Simulation summary

r2SCAN predicts that the (110) surface plane of MnVAs (space group #129) (terminated by MnAs over V) has a work function φ of 4.0 eV.
r2SCAN gives CoPtAl2 (space group Fm-3m) a d ln M/d ln V of 0.88 and an inverse volume compressibility of 182 GPa.